Task: estimate the r²SCAN with spin–orbit coupling result for Ca1 Ge3 S4 [No. 63] (remark: The undoped crystal's own electrons and holes change the coefficient by 10 μV/K or more up to 10¹⁸ per cm³ at 900 K, and the second set's often at heavier doping and lower temperature too. Those values hang on the gap, and on giving electrons and holes the same relaxation time. r2SCAN usually makes a gap too narrow. HSE06 gives these bands a gap of 1.10 eV).
Answer: intrinsic thermopower at 600 K 114 uV/K and intrinsic thermopower at 900 K 70 uV/K

Measurements on ZnS (cubic, F-43m) find a thermal conductivity of 27 W/(m K) (single crystal, undoped). Measurements on unstrained ZnS (phase not stated) find a thermal conductivity of 27 W/(m K) (polycrystal, CVD, multispectral grade). Measurements on unstrained ZnS (wurtzite, P63mc) find a thermal conductivity of 27 W/(m K) (in the basal plane).
Task: estimate the r²SCAN result for 4H-ZnS [P63mc] (-2.4% uniaxial strain along [11-20]).
Answer: min. optical phonon freq. at Γ (imag. as negative) 55.67 cm⁻¹, average κ<sub>L</sub> at 300 K 31.27 W/m·K, lattice thermal conductivity perpendicular to the c axis at 300 K 31.82 W/m·K, lattice thermal conductivity in the c direction at 300 K 30.18 W/m·K and average lattice thermal conductivity of the isotopically pure crystal at 300 K 34.37 W/m·K

Q: What does r²SCAN+U+rVV10 give for Ni2ZrRuCl12 [P2/c]?
A: The shear modulus of elasticity is 11 GPa and the E is 28 GPa.

Task: estimate the r²SCAN+rVV10 result for Ni(001)/Sr-ended SrHfO<sub>3</sub>(101).
Answer: equilibrium interface separation d<sub>eq</sub> 2.25 Å

Q: What does r²SCAN give for Hf1 In1(100) [No. 123] (Hf termination above In and, on the other side, In termination above Hf)?
A: The γ<sub>avg</sub> is 1.69 J/m^2 and the mean tensile surface stress τ (in-plane average) is 0.7 N/m.

Task: estimate the GGA-PBEsol result for Pd1 S2 V1 [No. 166].
Answer: min. optical phonon freq. at Γ (imag. as negative) 99.00 cm⁻¹, ab-plane electron-phonon resistivity at 300 K 12.97 micro-ohm cm, e-ph resistivity at 300 K (I ∥ c) 70.04 micro-ohm cm, λ<sub>e</sub>-ph 0.190 and conduction-electron mean free path at 300 K 13.55 nm

In the lab, SiC (cubic, F-43m) shows a smallest direct gap of 6.0 eV (300 K).
Task: estimate the HSE06 result for 4H-silicon carbide (started as P63mc).
Answer: calculated min. direct gap 4.405 eV

Q: What does r²SCAN give for Nb5 Si1 [No. 65]?
A: The interband part of Im ε(ω) at a photon energy of 3 eV is 19 and the interband part of Im ε(ω) at a photon energy of 5 eV is 15.

Q: What does r²SCAN give for Au1 Ho1 Pb1 [No. 216]?
A: The Pb 6p electron count per atom (filled states) is 3.1 and the Pb 6p-band center vs. E<sub>F</sub> (occupied states) is -2.76 eV.

Task: estimate the r²SCAN result for Cd3 Te4 Zn1 [No. 38] (+3% uniaxial strain along [100], other dimensions held).
Answer: strain energy per atom 5.966 meV/atom and uniaxial stress (tension positive) 1.859 GPa

Experimentally, NaHF2 (R-3m) has a density of 2.14 g/cm³.
Task: estimate the r²SCAN result for NaHF2 [I4/mcm].
Answer: shear modulus of elasticity 25.5 GPa, E 64.3 GPa, Poisson coefficient 0.26, ρ<sub>calc</sub> 2.70 g/cm3, bulk modulus of elasticity 43.6 GPa and elastic anisotropy index Aᵁ 1.6

Q: What does r²SCAN give for B1 C1 Ni1 Y1 [No. 129]?
A: The ρ<sub>a</sub>(300 K) is 16 micro-ohm cm and the resistivity parallel to c at 300 K is 19 micro-ohm cm.